CsRb2Tl3Br6 in C2/m | r2SCAN+rVV10 | hull distance: 34 meV/atom | atomization energy per atom: 2.98 eV atom⁻¹ | mass per unit volume: 4.94 g/cm3 | ΔHf (incl. SOC): -1.404 eV atom⁻¹
C₁₀H₁₄FN₅O₅ in P2₁ | r2SCAN+rVV10 | hole effective mass along the b axis: 3.9 mₑ | hole effective mass along the a axis: 12 mₑ
BaP₂Se₈Sn in P-3 | r2SCAN+rVV10 | B/G: 1.50 | vl: 3.59 km/s | S-wave velocity VS: 2.14 km/s | average sound velocity: 2.36 km/s | T_Debye: 237 K | theoretical minimum κL: 0.49 W/(m K)
BaPd₃Sn₂ in P6mm | DFT-r2SCAN | bare intraband plasma frequency ħω_p: 3.77 eV | lowest principal unscreened plasma frequency: 3.02 eV | lowest plasmon frequency: 10.78 eV | negative of the ratio of the real to the imaginary part of the permittivity at 633 nm: 0.20 | percentage of solar radiation absorbed by an opaque slab: 46 % | T_lum (film thickness 10 nm): 35 %
As₄Ni₄Y₃ in Immm | DFT-r2SCAN | mass per unit volume: 7.34 g/cm3 | signed distance to the hull of all other phases (positive above): 97 meV/atom | atomization energy per atom: 4.84 eV atom⁻¹ | DOS(EF): 0.35 per eV per atom
Br₆LiNaOs in P-31c | r2SCAN+rVV10 | hull distance: 32 meV/atom | atomization energy per atom: 3.12 eV atom⁻¹ | mass per unit volume: 4.87 g/cm3 | ΔHf (incl. SOC): -0.883 eV atom⁻¹
AlCuRu₂ in P4/mmm | PET-OMAD-S (machine-learned potential) | frequency of the lowest Γ-point optical mode (negative values denote imaginary frequencies): 47.48 cm⁻¹
Al₃NiRhRu in P4mm | SevenNet-l3i5 (machine-learned potential) | c44: 54.62 GPa | VRH Poisson's ratio: 0.372 | longitudinal wave speed cL in a polycrystal: 6.137 km/s | vt (polycrystal): 2.766 km/s | elastic Debye temperature θD: 393.0 K